rhombohedral CuInSeS (R3m, no. 160) by r2SCAN → B0 64 GPa
LaPd3As2 (C2/m) by r2SCAN → n(La 5d) per atom summed over filled states 2.1, mean energy of the filled lanthanum 5d states measured from the Fermi level -2.94 eV, n(La 4f) per atom summed over filled states 0.2, mean energy of the filled lanthanum 4f states measured from the Fermi level -2.04 eV, n(Pd 4d) per atom summed over filled states 9.2, mean energy of the filled palladium 4d states measured from the Fermi level -3.29 eV
Ga2BP3 (I-4m2) by HSE06@PBE → calculated bandgap 1.39 eV
tetragonal Ca₂Pt₄Sn₃Sb (P4̄m2, no. 115) by r2SCAN → hyperbolic bandwidth 0.00 eV, mean ε2 over 800–2500 nm (interband only, no Drude term) 39
tetragonal Y₂TiRh₄Ge₃ (P4̄m2, no. 115) by r2SCAN → zz component of the Y electric-field-gradient tensor in its principal axis system 2.82 ×10²¹ V/m², (Vxx − Vyy)/Vzz at the Y site 0.40, zz component of the Ti electric-field-gradient tensor in its principal axis system 1.52 ×10²¹ V/m², (Vxx − Vyy)/Vzz at the Ti site 0.00, size of the Ti NMR quadrupolar coupling CQ 9.10 MHz, position of the highest-frequency peak in the titanium NQR spectrum 1.95 MHz
orthorhombic Mg₃Au₂Zn₂ (Cmmm, no. 65) by r2SCAN → zz component of the Zn electric-field-gradient tensor in its principal axis system 6.90 ×10²¹ V/m², (Vxx − Vyy)/Vzz at the Zn site 0.01, size of the Zn NMR quadrupolar coupling CQ 20.4 MHz, position of the highest-frequency peak in the zinc NQR spectrum 6.11 MHz
pyrite-type NiAs₂ (Pa3̄, no. 205), electron transport by r2SCAN + SOC (remark: The undoped crystal's own electrons and holes change the coefficient by 10 μV/K or more up to 10²¹ per cm³ at 300 K, up to 10²¹ at 600 K and up to 10²¹ at 900 K, and the second set's often at heavier doping and lower temperature too. Those values, of which some even have their sign reversed, hang on the overlap, and on giving electrons and holes the same relaxation time. r2SCAN can close a real gap. HSE06 gives these bands no gap) → Seebeck coefficient α for a doping density of 1e+18/cm³ at 600 K 40 uV/K, Seebeck coefficient α for a doping density of 1e+19/cm³ at 600 K 40 uV/K, Seebeck coefficient α for a doping density of 1e+20/cm³ at 600 K 38 uV/K, Seebeck coefficient α for a doping density of 1e+21/cm³ at 600 K 9 uV/K
orthorhombic LaZn₂ (Imma, no. 74) by r2SCAN → spectral position of the reflectivity minimum 660 nm, reflectance at the dip 58 %
PbTi4(PO4)6 (R-3) by r2SCAN → B0 69 GPa
chalcopyrite AgInSe2 (I-42d), on the r2SCAN+rVV10 structure by r2SCAN+rVV10 with independent particles and r2SCAN+rVV10's gap (remark: at long wavelengths) → optical refractive index 2.98, n_max − n_min 0.0313 [measured: refractive index = 2.62 (chalcopyrite, at 10600 nm), size of the birefringence = 0.003 (ne > no)]
tetragonal Fe₃Pt₂Pd₃ (P4̄m2, no. 115), (001) in-plane biaxial strain of +4.5% by r2SCAN → calculated bandgap 0.00 eV
CaY2S4 (Pnma), interstitial S, in the growth that favours it most by r2SCAN with HSE06 band edges (remark: further charges may be stable) → E_form at the VBM (q = 0) 0.90 eV, E_form at the VBM (q = -2) 5.24 eV
tetragonal RbSr₂Cr₂F₁₁ (I4/mmm, no. 139) by HSE06 → calculated minimum direct band gap 6.02 eV
Zr8C4ON3 (R-3m) by r2SCAN → Im ε_inter at ħω = 3 eV 4.4, Im ε_inter at ħω = 5 eV 7.9
monoclinic Na₄MgSi₂Se₆ (C2, no. 5) by diffusion Monte Carlo on cohesion (with LDA's fixed nodes) → E_coh (DMC) 3.52 eV per atom
tetragonal CoNi₃Cu₄ (P4mm, no. 99), neutral Ni_Co defect, 32-site supercell, all Δμ = 0 relative to the elemental phases by r2SCAN+rVV10 (remark: doubtful: it includes the strain energy of another functional's geometry) → E_f -0.05 eV
rhombohedral ZnAl₄As₄Se (R3m, no. 160), T/K = 300 by r2SCAN → frequency at 50% cumulative lattice thermal conductivity 72 1/cm, frequency at 90% cumulative lattice thermal conductivity 130 1/cm
orthorhombic Ra₂La₂Mn₄O₁₁ (Cmmm, no. 65) by r2SCAN+U → calculated bandgap 0.35 eV
tetragonal MnGeO₄ (I4₁md, no. 109) by r2SCAN+U → zz component of the Mn electric-field-gradient tensor in its principal axis system -1.21 ×10²¹ V/m², (Vxx − Vyy)/Vzz at the Mn site 0.63, size of the Mn NMR quadrupolar coupling CQ 9.63 MHz, position of the highest-frequency peak in the manganese NQR spectrum 2.71 MHz, zz component of the Ge electric-field-gradient tensor in its principal axis system -2.91 ×10²¹ V/m², (Vxx − Vyy)/Vzz at the Ge site 0.50
rhombohedral CaHgBr₂ (R3̄m, no. 166) by HSE06 → calculated minimum direct band gap 4.05 eV, calculated E_gap with SO coupling 3.67 eV, calculated smallest same-k valence-to-conduction gap with SOC 3.96 eV
amorphous phosphorus-selenium (12 at.% P and 88 at.% Se) by r2SCAN+rVV10 (remark: a learned potential made the glass; this method failed its lab check; its conductivities tend to be low) → Allen-Feldman thermal conductivity at 600 K 0.128 W m-1 K-1
monoclinic Sr₂FeTaO₆ (010) (P2₁/c, no. 14), terminated by half a plane of O over half a plane of O and Sr₂FeTaO₂ by r2SCAN+U → occupied surface-state energy referenced to the valence band top 0.49 eV, empty surface state depth below EC 0.13 eV, azimuthally averaged tensile surface stress 0.2 N/m
IrIn6 (P4/mmm), (101) surface by r2SCAN → surface formation energy 0.51 J/m^2
CaPtP (P-3m1), neutral Ca vacancy, 54-atom cell by HSE06 → density of states within about 0.4 eV of the Fermi energy 0.369 states/eV per atom